We ran r2SCAN on Ti2VIr3 (Pmmm) and found that its electrons per atom (filled shells, Ti 3d) is 2.8, its band centre from the Fermi level (filled shells, Ti 3d) is -2.71 eV, its electrons per atom (filled shells, V 3d) is 3.8, its band centre from the Fermi level (filled shells, V 3d) is -2.61 eV, its electrons per atom (filled shells, Ir 5d) is 7.9 and its band centre from the Fermi level (filled shells, Ir 5d) is -3.63 eV.

We ran r²SCAN+rVV10 on Rb₂NaInCl₆ (Fm3̄m, No. 225) and found that its electrons per atom (filled shells, Rb 4p) is 6.0, its band centre from the valence band top (filled shells, Rb 4p) is -8.61 eV, its electrons per atom (filled shells, In 5s) is 0.8, its band centre from the valence band top (filled shells, In 5s) is -6.19 eV, its electrons per atom (filled shells, In 5p) is 1.4 and its electrons per atom (filled shells, Cl 3p) is 5.6.

We ran r²SCAN+rVV10 on SnGeSe2 (P21/m) and found that its electrons per atom (filled shells, Sn 5s) is 1.9, its band centre from the Fermi level (filled shells, Sn 5s) is -6.45 eV, its electrons per atom (filled shells, Sn 5p) is 1.8, its electrons per atom (filled shells, Ge 4s) is 1.9, its band centre from the Fermi level (filled shells, Ge 4s) is -7.66 eV and its electrons per atom (filled shells, Ge 4p) is 1.9.

When K₃RuH₇ (Fmm2, No. 42) is calculated with r2SCAN, the electrons per atom (filled shells, K 3p) is 6.0, the band centre from the valence band top (filled shells, K 3p) is -13.80 eV, the electrons per atom (filled shells, Ru 4d) is 7.5, the band centre from the valence band top (filled shells, Ru 4d) is -1.60 eV, the electrons per atom (filled shells, H 1s) is 1.3 and the band centre from the valence band top (filled shells, H 1s) is -2.78 eV.

When Fr₃GeF₇ (P4/mbm, No. 127) is calculated with r2SCAN, the electrons per atom (filled shells, Ge 4s) is 0.5, the band centre from the valence band top (filled shells, Ge 4s) is -8.00 eV, the electrons per atom (filled shells, Ge 4p) is 0.7, the band centre from the valence band top (filled shells, Ge 4p) is -5.24 eV, the electrons per atom (filled shells, F 2p) is 5.7 and the band centre from the valence band top (filled shells, F 2p) is -2.86 eV.

We ran r2SCAN on Cu₃AgIn (C2/m, No. 12) and found that its electrons per atom (filled shells, In 5p) is 2.7 and its band centre from the Fermi level (filled shells, In 5p) is -3.71 eV.

When Sr₂RuAuN (P4/mmm, No. 123) is calculated with r2SCAN, the electrons per atom (filled shells, Ru 4d) is 7.2, the band centre from the Fermi level (filled shells, Ru 4d) is -1.80 eV, the electrons per atom (filled shells, Au 5d) is 9.9, the band centre from the Fermi level (filled shells, Au 5d) is -4.38 eV, the electrons per atom (filled shells, N 2p) is 4.2 and the band centre from the Fermi level (filled shells, N 2p) is -4.25 eV.

We ran r2SCAN on Y₅Cu₃ (P4/mmm, No. 123) and found that its electrons per atom (filled shells, Y 4d) is 2.2, its band centre from the Fermi level (filled shells, Y 4d) is -1.60 eV, its electrons per atom (filled shells, Cu 3d) is 9.7 and its band centre from the Fermi level (filled shells, Cu 3d) is -3.21 eV.

When Rb₃Pm₃PaS₈ (R3̄m, No. 166) is calculated with r²SCAN+rVV10, the electrons per atom (filled shells, S 3p) is 4.8 and the band centre from the valence band top (filled shells, S 3p) is -3.43 eV.

We ran r2SCAN on Pd₆AuSb (P4/mmm, No. 123) and found that its electrons per atom (filled shells, Sb 5p) is 3.0 and its band centre from the Fermi level (filled shells, Sb 5p) is -4.86 eV.

We ran r2SCAN on CrRh₆Ga (P4/mmm, No. 123) and found that its electrons per atom (filled shells, Ga 4p) is 2.1 and its band centre from the Fermi level (filled shells, Ga 4p) is -3.98 eV.

We ran r2SCAN on Nb₂Ni₃B₂ (Cmmm, No. 65) and found that its electrons per atom (filled shells, Nb 4d) is 4.2, its band centre from the Fermi level (filled shells, Nb 4d) is -3.50 eV, its electrons per atom (filled shells, Ni 3d) is 8.8, its band centre from the Fermi level (filled shells, Ni 3d) is -1.94 eV, its electrons per atom (filled shells, B 2p) is 2.5 and its band centre from the Fermi level (filled shells, B 2p) is -4.80 eV.